KIr2As2 (I4/mmm)
functional: r2SCAN+rVV10
calculated E_g: 0.00 eV

TlF (I4/m)
functional: HSE06
calculated E_g: 3.71 eV

TlLaO2 (P-3m1)
functional: r2SCAN
calculated E_g: 2.33 eV

In2NP (P3m1), (11-20) surface, 5.8 Å film
functional: PBE
calculated E_g: 0.56 eV

BaPb3F8 (Pm)
functional: PBE0
calculated E_g: 6.43 eV

PtCuAl (Imm2)
functional: LDA
calculated E_g: 0.00 eV

Al3P2Sb (I-4m2), +1.6% biaxial strain in the (001) plane
functional: PBEsol
calculated E_g: 0.95 eV

chalcopyrite ZnGeAs2 (I-42d), start: r²SCAN
functional: GW (G0W0@r2SCAN)
calculated E_g: 1.12 eV
lab value: band gap = 1.15 eV

ZnS (P63mc)
functional: HSE06@PBE
calculated E_g: 3.42 eV
lab value: ZnS (phase not stated): band gap = 3.6 eV (bulk)

TaW2N3 (P-6m2)
functional: r2SCAN
calculated E_g: 0.00 eV

PtAu7In2 (Pm)
functional: r2SCAN
calculated E_g: 0.00 eV

MgZnO2 (R-3m), +4.5% biaxial strain in the (0001) plane
functional: r2SCAN+D3(BJ)
calculated E_g: 2.97 eV
lab value: Mg0.5Zn0.5O (alloy): band gap = 4.5 eV (film, metastable solid solution)

Cs3(HF2)2I (Amm2)
functional: r2SCAN
calculated E_g: 3.97 eV

TaIr (Pmma)
functional: r2SCAN
calculated E_g: 0.00 eV

AuInCl6 (C2), no spin
functional: r2SCAN+rVV10
calculated E_g: 1.44 eV

GaAlN2 (P3m1), +1% biaxial strain in the (0001) plane
functional: HSE06@PBE
calculated E_g: 4.11 eV

LiAlSi2O6 (C2/c)
functional: DD-r2SCANH
calculated E_g: 9.84 eV

ScGa2AlO6 (R3)
functional: r2SCAN
calculated E_g: 4.78 eV

CaAl2Si2-type BaMg2As2 (P-3m1)
functional: r2SCAN+rVV10
calculated E_g: 1.40 eV

WSe2 (C2/m)
functional: HSE06
calculated E_g: 0.00 eV
lab value: WSe2 (P63/mmc): band gap = 1.16 eV (single crystal, indirect, photocurrent spectroscopy)

Na2AuSb (Cmcm)
functional: r2SCAN
calculated E_g: 0.55 eV

InBF4 (I-42m), start: r²SCAN
functional: GW (G0W0@r2SCAN)
calculated E_g: 7.68 eV

Hg2SO4 (P2), no spin
functional: r2SCAN
calculated E_g: 2.54 eV

Ca2Al2(B2O5)(BO3)2 (P-1)
functional: r2SCAN
calculated E_g: 6.05 eV